{"compound": "wurtzite CdS", "space_group": "P63mc", "method": "r2SCAN", "calculated smallest direct gap [eV]": 1.606, "experimental value": "band gap = 2.4 eV (greenockite)"}
{"compound": "KTe2Y", "space_group": "#166", "method": "HSE06", "calculated smallest direct gap [eV]": 3.036}
{"compound": "AlSb", "space_group": "F-43m", "system": "-1.5% uniaxial strain along [110]", "method": "rSCAN", "calculated smallest direct gap [eV]": 1.914, "experimental value": "unstrained AlSb (zincblende, F-43m): smallest direct gap = 2.3 eV (0 K, at zone centre)"}
{"compound": "HfO2", "system": "2D sheet, biaxial strain ε∥ = +2.4%", "method": "HSEsol", "calculated smallest direct gap [eV]": 6.606}
{"compound": "wurtzite AlN", "space_group": "P63mc", "system": "-2% biaxial strain in the (0001) plane", "method": "PBEsol", "calculated smallest direct gap [eV]": 4.398, "experimental value": "unstrained AlN (2H, P63mc): band gap = 6.2 eV (300 K)"}
{"compound": "CuAu-ordered AlGaN2", "space_group": "#115", "system": "biaxially strained by +1% in the (001) plane", "method": "PBEsol", "calculated smallest direct gap [eV]": 2.735}
{"compound": "B3N2P", "space_group": "I-4m2", "system": "+2% biaxial strain in the (100) plane", "method": "optB88-vdW", "calculated smallest direct gap [eV]": 1.703}
{"compound": "rock-salt BaSe", "space_group": "Fm-3m", "system": "+1% biaxial strain in the (001) plane", "method": "GW (G₀W₀@PBE)", "calculated smallest direct gap [eV]": 3.344, "experimental value": "unstrained BaSe (NaCl type, Fm-3m): smallest direct gap = 3.66 eV (single crystal, 2 K, direct gap at X point)"}